First-principles data

We ran r²SCAN+rVV10 on MgB2(10-11) (P6/mmm) on W(110) (Im-3m) and found that its interfacial work of separation is 4.46 J m-2, its shortest nearest-neighbor distance across the interface is 2.23 Å and its work function of MgB2 minus that of W is -1.36 eV.
We ran r²SCAN+rVV10 on Mo(110) on MgTiO3(0001) (ilmenite structure) (remark: this method failed a lab check: a work of adhesion's change between two substrates) and found that its interfacial work of separation is 1.56 J m-2, its interfacial work of adhesion (bounded above by 2γ of the metal) is 1.56 J m-2 and its equilibrium contact angle is 123 °.
When WN(10-10) (P-6m2) on Sb2AsS2(20-1) (C2/m) is calculated with r²SCAN+rVV10 (remark: this method failed a lab check: work of separation), the interfacial work of separation is 0.55 J m-2.
We ran r²SCAN+rVV10 on Fm-3m NbN(100) on Fdd2 TiP2S6(110) (remark: this method failed a lab check: work of separation) and found that its interfacial work of separation is 0.99 J m-2.
When R-3m Bi(0001) on I4/mmm Gd2BiO2(001), fit 4 is calculated with r²SCAN+rVV10, the interfacial work of separation is 1.72 J m-2, the shortest nearest-neighbor distance across the interface is 3.20 Å and the work function of Bi minus that of Gd2BiO2 is 0.247 eV.
We ran r²SCAN+rVV10 on a film of Os(0001) on YOF(0001) (remark: this method failed a lab check: a work of adhesion's change between two substrates) and found that its interfacial work of separation is 0.570 J m-2, its interfacial work of adhesion (bounded above by 2γ of the metal) is 0.565 J m-2 and its equilibrium contact angle is 148 °.
We ran r²SCAN+rVV10 on Ni(111) on MoN-ended MoN(11−20) (δ-MoN structure) and found that its interfacial work of separation is 3.61 J m-2, its interfacial work of adhesion (bounded above by 2γ of the metal) is 3.61 J m-2, its equilibrium contact angle is 62.6 ° and its interfacial distance is 1.87 Å.
When SiSe2(010) (Ibam) on InP(110) (F-43m), lattice match 2 is calculated with r²SCAN+rVV10, the interfacial work of separation is 0.179 J m-2, the shortest nearest-neighbor distance across the interface is 3.37 Å and the interface dipole potential is -0.247 eV.
We ran r²SCAN+rVV10 on SrO(100) (Fm-3m) on CuI(100) (F-43m) and found that its interfacial work of separation is 0.710 J m-2, its shortest nearest-neighbor distance across the interface is 1.80 Å and its interface dipole potential is -2.50 eV.
We ran r²SCAN+rVV10 on R-3c Al2O3(0001) on P-3m1 TiS2(0001) and found that its interfacial work of separation is 0.629 J m-2, its shortest nearest-neighbor distance across the interface is 2.50 Å and its interface dipole potential is -0.684 eV.
We ran r²SCAN+rVV10 on MgTe(11-20) (P6_3mc) on K2S(110) (Fm-3m) and found that its interfacial work of separation is 0.51 J m-2, its shortest nearest-neighbor distance across the interface is 2.37 Å and its interface dipole potential is 1.55 eV.
We ran r²SCAN+rVV10 on P63mc AlN(10-10) on Immm Na2PtO2(011) and found that its interfacial work of separation is 1.94 J m-2, its shortest nearest-neighbor distance across the interface is 1.96 Å and its interface dipole potential is 4.10 eV.
When a film of Ni(111) on LiYF4(112) is calculated with r²SCAN+rVV10 (remark: this method failed a lab check: a work of adhesion's change between two substrates), the interfacial work of separation is 0.60 J m-2, the interfacial work of adhesion (bounded above by 2γ of the metal) is 0.60 J m-2 and the equilibrium contact angle is 139 °.
When a film of Au(001) on SnO2-terminated BaSnO3(001) is calculated with r²SCAN+rVV10 (remark: this method failed a lab check: a work of adhesion's change between two substrates), the interfacial work of separation is 1.18 J m-2, the interfacial work of adhesion (bounded above by 2γ of the metal) is 1.18 J m-2 and the equilibrium contact angle is 99 °.
When AlAs(110) (F-43m) on TlInSe2(110) (I4/mcm), lattice match 3 is calculated with r²SCAN+rVV10, the interfacial work of separation is 0.285 J m-2, the shortest nearest-neighbor distance across the interface is 2.59 Å and the interface dipole potential is 1.04 eV.
We ran r²SCAN+rVV10 on a film of Y(0001) on V-terminated V3Si(001) and found that its interfacial work of separation is 3.05 J m-2, its interfacial work of adhesion (bounded above by 2γ of the metal) is 2.42 J m-2, its equilibrium contact angle is 0 ° and its interfacial distance is 1.81 Å.
We ran r²SCAN+rVV10 on Pb(111) on C-ended WC(0001) (tungsten carbide structure) and found that its interfacial work of separation is 2.21 J m-2, its interfacial work of adhesion (bounded above by 2γ of the metal) is 0.93 J m-2, its equilibrium contact angle is 0 ° and its interfacial distance is 1.87 Å.
We ran r²SCAN+rVV10 on RbCl(110) (Fm-3m) on BaO(100) (Fm-3m) and found that its interfacial work of separation is 0.332 J m-2, its shortest nearest-neighbor distance across the interface is 2.95 Å and its interface dipole potential is 0.409 eV.
We ran r²SCAN+rVV10 on Pr2O2Te(103) (I4/mmm) on Mg2Ge(111) (Fm-3m) and found that its interfacial work of separation is 0.95 J m-2, its shortest nearest-neighbor distance across the interface is 1.96 Å and its interface dipole potential is -0.34 eV.
When Fe(110) (Im-3m) on YN(100) (Fm-3m) is calculated with r²SCAN+rVV10 (remark: this method failed a lab check: work of separation), the interfacial work of separation is 2.05 J m-2.
When Hf5Te4(100) (I4/m) on LaAlO3(110) (Pm-3m) is calculated with r²SCAN+rVV10 (remark: this method failed a lab check: work of separation), the interfacial work of separation is 0.85 J m-2.
When Sn(100) (I4_1/amd) on Ta(110) (Im-3m), lattice match 2 is calculated with r²SCAN+rVV10, the interfacial work of separation is 2.95 J m-2, the shortest nearest-neighbor distance across the interface is 2.82 Å and the work function of Sn minus that of Ta is -0.792 eV.
We ran r²SCAN+rVV10 on P-3m1 HfS2(0001) on Cmc21 K2S3(110) and found that its interfacial work of separation is 0.266 J m-2, its shortest nearest-neighbor distance across the interface is 3.22 Å and its interface dipole potential is 1.42 eV.
When MoS2(0001) (R3m) on Y6WO12(11-20) (R-3) is calculated with r²SCAN+rVV10, the interfacial work of separation is 0.458 J m-2, the shortest nearest-neighbor distance across the interface is 2.94 Å and the interface dipole potential is 0.559 eV.